CGe2Mo2Sr [P4/mmm]; HSE06; volume of the conventional unit cell 102.1 Å³; number of formula units Z 1